Simulation summary

Compound; Space group; System; Method; Remark; Result
Sn2BeMgAs4; I-4; C dopant on an As site (C_As), at the allowed chemical potentials that minimize its formation energy; r2SCAN+rVV10 with HSE06 band edges; -; "E_form at the VBM (q = 0) 3.02 eV; E_form at the VBM (q = -1) 3.05 eV"
Ca2LaNbO6; R3; Eu on Ca's site, site 3a at 0 0 0, in the growth that favours it most; r2SCAN with HSE06 band edges; -; "E_form at the VBM (q = +2) -3.71 eV; E_form at the VBM (q = +1) -3.04 eV; E_form at the VBM (q = 0) 0.11 eV"
powellite (MoCaO4); -; H interstitial defect (H_i), at the allowed chemical potentials that minimize its formation energy; r2SCAN with HSE06 band edges; -; "E_form at the VBM (q = +1) -1.88 eV; E_form at the VBM (q = 0) 1.87 eV; E_form at the VBM (q = -1) 6.54 eV"
ZnCd3Te4; I-42m; Li dopant on a Cd site (Li_Cd), Wyckoff site 2a, (x, y, z) = (0, 0, 0), atomic chemical potentials minimizing the defect formation energy; r2SCAN+rVV10 with HSE06 band edges; -; "E_form at the VBM (q = 0) 0.88 eV; E_form at the VBM (q = -1) 0.94 eV"
SnAg2Se3; Imm2; Al dopant on a Sn site (Al_Sn), at the allowed chemical potentials that minimize its formation energy; r2SCAN+rVV10 with HSE06 band edges; -; "E_form at the VBM (q = 0) 0.43 eV; E_form at the VBM (q = -1) 0.52 eV"
SnHfS3; Pnma; H interstitial defect (H_i), at the allowed chemical potentials that minimize its formation energy; r2SCAN+rVV10 with HSE06 band edges; -; "E_form at the VBM (q = +1) 0.37 eV; E_form at the VBM (q = -1) 2.92 eV"
AlCuP2Se6; R3; Cl dopant on a Se site (Cl_Se), Wyckoff position 9b at (0.01, 0.35, 0.15), most favourable chemical potential limit for the defect; r2SCAN+rVV10 with HSE06 band edges; -; "E_form at the VBM (q = +1) 0.31 eV; E_form at the VBM (q = -1) 2.19 eV"
YRbS2; R-3m; Rb antisite on the Y site (Rb_Y), at the allowed chemical potentials that minimize its formation energy; r2SCAN+rVV10 with HSE06 band edges; further charges may be stable; "E_form at the VBM (q = -1) 3.59 eV; E_form at the VBM (q = -2) 4.67 eV"